Formula & Symmetry & System & Theory & Result \\
\hline
RaMnOsO6 (radium manganese osmium oxide) & C2 & - & r2SCAN+U & volume 14.9 Å³/atom \\
Nb-Mo-Pt-Cu compound NbMo4Pt2Cu & P-4m2 & - & HSE & formation energy -0.12 eV/atom \\
Nb5Al2C3 (niobium aluminum carbide) & R-3m & - & r²SCAN & net magnetic moment 0.00 μB/atom \\
NiSeO4 & C2/c & - & r2SCAN+U & elastic constant (C46) 9.0 GPa \\
Fe-Al compound Fe2Al & I4/mmm & - & r2SCAN + SOC & spin magnetisation 1.54 T \\
Ba8RhPt2Sb & P2/m & - & r²SCAN & electrons per atom (filled shells, Ba 5p) 6.0; band centre from the Fermi level (filled shells, Ba 5p) -14.17 eV; electrons per atom (filled shells, Rh 4d) 9.1; band centre from the Fermi level (filled shells, Rh 4d) -1.67 eV; electrons per atom (filled shells, Pt 5d) 9.6; band centre from the Fermi level (filled shells, Pt 5d) -2.83 eV \\
La4As2SSe2 & C2/m & -1% axial strain in the [010] direction & CHGNet 0.3.0 (machine-learned potential) & volume 29.8 Å³/atom \\
PdTe2 (palladium telluride) & Cmce & - & r2SCAN+rVV10 & resistivity times mean free path along worst axis 27.2 ×10⁻¹⁶ Ω m² \\